Calculated properties

DFT-r2SCAN run on Ca2CO3F2 (Pbcn, No. 60) finished: volume of the unit cell = 373.1 Å³, number of atoms in the cell = 32